[r2SCAN+rVV10] CuSn2Bi3 (P4/mmm): total magnetic moment per atom = 0.00 μ_B/atom
[vdW-DF-cx] Cd2Hg3Zn3S8 (P3m1) (remark: doubtful: it includes the strain energy of another functional's geometry): formation energy = -0.53 eV atom⁻¹
[DD-RSH-CAM] chalcopyrite ZnSiP₂, missing P atom (VP): (+1/0) thermodynamic transition level above the valence band edge = 0.95 eV, (+1/0) thermodynamic transition level below the conduction band edge = 1.08 eV, (0/-1) thermodynamic transition level above the valence band edge = 1.12 eV, (0/-1) thermodynamic transition level below the conduction band edge = 0.91 eV
[r²SCAN] LaMg₃Ag₂ (C2/m, #12): imaginary dielectric function ε_2 (interband only) at 0.5 eV = 119, imaginary dielectric function ε_2 (interband only) at 0.75 eV = 67, imaginary dielectric function ε_2 (interband only) at 1 eV = 36, imaginary dielectric function ε_2 (interband only) at 1.25 eV = 21, imaginary dielectric function ε_2 (interband only) at 1.5 eV = 17, imaginary dielectric function ε_2 (interband only) at 2 eV = 13